DFT results

With r2SCAN, we obtain for RuSb2O6 in P42/mnm (remark: the magnetic order is undecided) a net magnetization of 0.02 Bohr magnetons per atom.

Calculations on Ba2IrZnN in P4/mmm (+1% uniaxial strain along [110]) with r2SCAN yield a lowest zone-center optical phonon frequency (negative if imaginary) of 30.23 cm-1.

With PBEsol, we obtain for a neutral Ag-on-Si antisite in SrAg2Si2 in I4/mmm (25-atom cell) a mean density of states in a window of roughly ±0.4 eV centred on E_F of 0.327 states/eV per atom.

With r2SCAN, we obtain for Sc2MgAu4In in R-3m a Sc 3d projected DOS at the Fermi level (states/eV per Sc atom) of 0.87, an Au 5d projected DOS at the Fermi level (states/eV per Au atom) of 0.075, an In 5s projected DOS at the Fermi level (states/eV per In atom) of 0.028 and an In 5p projected DOS at the Fermi level (states/eV per In atom) of 0.41.

Calculations on BaYbMnSe3 in Cmcm with r²SCAN+rVV10 yield an E_form of -1.88 eV/atom.

Calculations on Nb3Si2 in P4/mbm (at 600 K) with r2SCAN (remark: metallic, and in good metals electrons carry most of the heat; by r2SCAN, their part is 16 W/(m K) at 300 K; the lattice part leaves out scattering by electrons, so may be too high) yield a lattice thermal conductivity of 9.4 W m-1 K-1, a κ_L (isotopically pure) of 9.5 W m-1 K-1, a polycrystalline lattice thermal conductivity (100 nm grain size) of 6.6 W m-1 K-1, a lattice thermal diffusivity α_L of 3.7 mm²/s, a C_V of 2.52 MJ/(m³ K) and a specific-heat-weighted anharmonic phonon linewidth in percent of frequency of 0.93.

With r2SCAN, we obtain for LaPd4Si12 in Im-3 an E_form of -0.24 eV/atom.

With r2SCAN, we obtain for Sr2HoOsO6 in C2/m (remark: 4f levels left out) a distance to the convex hull of 0.0 meV per atom, a D_calc of 7.58 g/cm3, a μ_net without 4f moments of 0.00 μB per formula unit and a formation enthalpy with spin-orbit coupling of -2.766 eV/atom.

With r2SCAN, we obtain for K3(B12H12)I in R-3m a shear modulus of 9.6 GPa, a Young's modulus of 24.1 GPa, a ν of 0.25, a D_calc of 1.91 g/cm3, a K of 16.3 GPa and an elastic anisotropy (universal index) of 0.75.

Calculations on RbNaSn2Br6 in R3 with r²SCAN+rVV10 yield an energy separation between the two highest valence bands of 1.89 eV.

With r²SCAN+rVV10, we obtain for CuPd(110) on AlF3(11−20) (rhombohedral trifluoride type) (remark: this method failed a lab check: a work of adhesion's change between two substrates) an interface separation energy of 0.32 J/m², an adhesion work (no more than twice the surface energy of the metal) of 0.32 J/m² and a contact angle of 147 degrees.

With r²SCAN+rVV10, we obtain for the cubic CdS(100)/high-temperature BaGeO3(001) interface a work of separation per unit area of 0.71 J/m², a shortest film–substrate distance of 2.21 Å and an interfacial dipole shift of 1.31 eV.

Calculations on BeZnGe2As4 in I-4 with r2SCAN (remark: signs depend on the cell's orientation) yield a linear EO (Pockels) coefficient r63 of -2.22 pm/V, a linear EO (Pockels) coefficient r41 of -2.19 pm/V, a linear EO (Pockels) coefficient r51 of 0.37 pm/V and a linear EO (Pockels) coefficient r13 of 0.31 pm/V.

Calculations on electrons in C8H8CaO8 in P-1 with r²SCAN + SOC yield a 900 K Seebeck coefficient when doped to 1e+18 carriers per cubic centimeter of -719 μV/K, a 900 K Seebeck coefficient when doped to 1e+19 carriers per cubic centimeter of -521 μV/K, a 900 K Seebeck coefficient when doped to 1e+20 carriers per cubic centimeter of -324 μV/K and a 900 K Seebeck coefficient when doped to 1e+21 carriers per cubic centimeter of -137 μV/K.

Calculations on ErPdAs in Pnma with r2SCAN yield an E_form of -1.32 eV/atom.

With r2SCAN, we obtain for Co9Si4B2 in I-42m (remark: metallic, and in good metals electrons carry most of the heat) a Pugh's ratio B/G of 1.97, a v_l of 7.35 km/s, a speed of sound (transverse waves) of 4.05 km/s, a Debye velocity of 4.51 km/s, a Debye temperature of 624 K and a minimum lattice thermal conductivity κ_min of 1.9 W m-1 K-1.

Calculations on SrLa2F8 in Cm with r2SCAN (remark: elastically unstable) yield an elastic constant C46 of 10.5 GPa.

Calculations on C10H8MnO6 in C2/c with r²SCAN+rVV10 yield a distance to the convex hull of 239 meV per atom, a cohesive energy E_c of 5.19 eV/atom and a D_calc of 1.84 g/cm3.

Calculations on chalcopyrite AgAlSe2 with r2SCAN yield a r2SCAN high-frequency relative permittivity of 6.08.

With r²SCAN+rVV10, we obtain for RbCeAgSe3 in Cmcm a m_e* (DOS) of 37 m₀, a N_c at room temperature of 5.6e+21 per cm³, a gap to the next-higher conduction band of 0.00 eV, a m_h of 1.4 m₀, a hole DOS mass m_dh of 2.6 m₀ and a N_V (300 K) of 1e+20 per cm³.

Calculations on Li2GaVO4 in I-4 with HSEsol yield a lowest zone-center optical phonon frequency (negative if imaginary) of 209.9 cm-1.

With r²SCAN+rVV10, we obtain for Hg4SeS3 in Pmn21 a vibrational contribution to the free energy at 50 K of 21 meV per atom, a vibrational contribution to the free energy at 100 K of 11 meV per atom, a vibrational contribution to the free energy at 200 K of -21 meV per atom, a vibrational contribution to the free energy at 298 K of -65 meV per atom, a vibrational contribution to the free energy at 600 K of -242 meV per atom and a vibrational contribution to the free energy at 1000 K of -537 meV per atom.

Calculations on Cr2SnTeO8 in Cmmm with r²SCAN+U yield a MFP above which phonons contribute half of κ_L at room temperature from the Boltzmann transport equation with r²SCAN+U of 104.3 nm and a r2SCAN+U BTE 4ph share of heat-carrying phonon scattering at room temperature of 4.0 %.

With N12, we obtain for Ta4ZrFe5 in P4/mmm (pressure: 6 GPa) a computed energy gap of 0.00 eV.

Calculations on TiFeAl5 in P4/mmm with r2SCAN (remark: metallic, and in good metals electrons carry most of the heat) yield a Pugh's ratio B/G of 1.41, a v_l of 7.65 km/s, a speed of sound (transverse waves) of 4.62 km/s, a Debye velocity of 5.10 km/s, a Debye temperature of 612 K and a minimum lattice thermal conductivity κ_min of 1.5 W m-1 K-1.

With r²SCAN+rVV10, we obtain for K2PrErSe4 in P2/m an electron effective mass along the b axis of 0.43 m₀, a m_e* (9° from a*) of 0.53 m₀ and an electron effective mass in a direction tilted 9 degrees from the c axis of 0.81 m₀.

With r²SCAN+rVV10 shifted to the HSE06 gap, we obtain for AgH4Te in C2/m a computed absorption onset relative to the band gap of 0.45 eV, an optical absorption edge at 10 μm⁻¹ (direct transitions only) of 3.23 eV, an α_dir(589 nm) of 7.2 per μm and a photovoltaic efficiency limit of a 0.5 μm film from direct optical transitions of 14.3 %.

Calculations on Rb4BiH in Cmcm with r²SCAN+rVV10 yield a c-axis electron effective mass of 0.28 m₀, an electron effective mass along the b axis of 0.28 m₀ and a m_e*[100] of 0.32 m₀.

With r²SCAN+rVV10, we obtain for TlMnF6 in R-3 (in the TlCoF6 lattice) (remark: doubtful: the run may have ended in a false, metastable or unconverged electronic or spin state) a mean density of states in a window of roughly ±0.2 eV centred on E_F of 0.086 states/eV per atom, a spin polarization around the Fermi energy of -26.27 % and a largest on-site spin moment of 2.465 μB.

Calculations on CuZn(110) on YOF(0001) (rhombohedral oxyfluoride type) with r²SCAN+rVV10 (remark: this method failed a lab check: a work of adhesion's change between two substrates) yield an interface separation energy of 0.39 J/m², an adhesion work (no more than twice the surface energy of the metal) of 0.39 J/m² and a contact angle of 139 degrees.

Calculations on Pd5SnSb in P4/mmm with r2SCAN yield a Re ε_r at 633 nm wavelength of -13 and an imaginary relative permittivity (2nk) at 633 nm of 21.

With r2SCAN, we obtain for Mn6RuRh in P4/mmm a net magnetization of 0.86 T and a spin polarization ratio at the Fermi level of -13 %.